Simulation summary

| Compound | Symmetry | Method | Result |
|---|---|---|---|
| ZrSe3 | P21/m | r2SCAN+rVV10 | me* (3° from a*) 0.14 m_0; effective mass mn* for electrons 3° away from the c axis 2.9 m_0; b-axis electron effective mass 7.3 m_0 |
| Ba6Sn2N | P21/c | DFT-r2SCAN | me* at 7° from the ab-plane normal 0.20 m_0; b-axis electron effective mass 0.46 m_0; me* at 7° from a 0.59 m_0 |
| Sn2MoO6 | P42/mnm | r2SCAN+U | effective mass of electrons in the (001) plane 42 m_0; electron effective mass along the c axis 12 m_0 |
| KHgPdCl6 | C2 | r2SCAN+rVV10 | conduction-band effective mass at 12° from [101] 11 m_0; b-axis electron effective mass 14 m_0; conduction-band effective mass at 10° from [10−1] 21 m_0 |
| Tl2CeYS4 | P2/m | r2SCAN+rVV10 | effective mass mn* for electrons 2° away from the c axis 2.9 m_0; b-axis electron effective mass 3.8 m_0; me* (2° from a*) 6.3 m_0 |
| K2Al(SO4)F3 | Pbcn | DFT-r2SCAN | electron effective mass along the c axis 0.53 m_0; b-axis electron effective mass 0.56 m_0; electron m* (∥ a) 0.56 m_0 |
| C10H12Cl2N4O2Zn | P-1 | r2SCAN+rVV10 | electron effective mass me* (9° off the b-axis) 35 m_0 |
| LiPmS2 | R-3m | DFT-r2SCAN | effective mass of electrons in the (001) plane 0.45 m_0; electron effective mass along the c axis 0.52 m_0 |
| K2VI4Br2 | C2/m | r2SCAN+U+rVV10 | me* at 7° from a 2.2 m_0; b-axis electron effective mass 3.0 m_0; me* at 7° from the ab-plane normal 3.2 m_0 |
| Tl2CeP2S7 | P21/c | r2SCAN+rVV10 | b-axis electron effective mass 13 m_0 |
| Bi2SeSI2 | Pm | r2SCAN+rVV10 | b-axis electron effective mass 0.20 m_0; effective mass mn* for electrons 10° away from the c axis 0.25 m_0; me* (10° from a*) 1.3 m_0 |
| LaAlSe3 | C2/m | r2SCAN+rVV10 | b-axis electron effective mass 0.52 m_0; conduction-band effective mass at 11° from [10−1] 0.65 m_0; me* at 30° from the ab-plane normal 0.83 m_0 |
| Ca2CrVO7 | Cm | r2SCAN+U | electron effective mass along the c axis 1.8 m_0; conduction-band effective mass along the bc-plane normal 5.1 m_0 |
| Na3Y3PtO8 | R-3m | DFT-r2SCAN | effective mass of electrons in the (001) plane 0.80 m_0; electron effective mass along the c axis 1.2 m_0 |
| FeThBr6 | C2/c | r2SCAN+U+rVV10 | electron m* (∥ a) 9.2 m_0; b-axis electron effective mass 41 m_0 |
| Sr2ZnSnSe5 | Cmc21 | r2SCAN+rVV10 | electron effective mass along the c axis 0.16 m_0; electron m* (∥ a) 0.17 m_0; b-axis electron effective mass 0.25 m_0 |
| Rb4AtBr3 | Cmmm | r2SCAN+rVV10 | electron m* (∥ a) 0.35 m_0; electron effective mass along the c axis 0.36 m_0; b-axis electron effective mass 0.36 m_0 |
| Ag2AsOF5 | Imm2 | DFT-r2SCAN | electron effective mass along the c axis 0.53 m_0; b-axis electron effective mass 0.54 m_0; electron m* (∥ a) 0.57 m_0 |
| Bi6ZnO4(AsO4)4 | P1 | DFT-r2SCAN | me* at 13° from a 0.65 m_0; conduction-band effective mass at 18° from [01−1] 1.3 m_0; conduction-band effective mass 12° off the ac-plane normal 4.6 m_0 |
| AgTiTeO6 | C2/c | DFT-r2SCAN | conduction-band effective mass at 17° from [101] 1.3 m_0; b-axis electron effective mass 2.0 m_0; conduction-band effective mass at 18° from [10−1] 6.8 m_0 |
| KLi2OsBr8 | P-1 | r2SCAN+rVV10 | me* at 18° from the ab-plane normal 11 m_0; conduction-band effective mass at 15° from [110] 18 m_0; conduction-band effective mass at 16° from [1−11] 40 m_0 |
| HgCd2S3 | Cmc21 | r2SCAN+rVV10 | electron effective mass along the c axis 0.12 m_0; b-axis electron effective mass 0.13 m_0; electron m* (∥ a) 0.13 m_0 |
| Ga2CrMoO6 | C2/c | r2SCAN+U | me* at 7° from a 5.9 m_0; b-axis electron effective mass 6.9 m_0; me* at 7° from the ab-plane normal 14 m_0 |
| C3H16As2N2O8 | C2/c | r2SCAN+rVV10 | b-axis electron effective mass 0.70 m_0; me* (11° from a*) 0.73 m_0; effective mass mn* for electrons 11° away from the c axis 1.2 m_0 |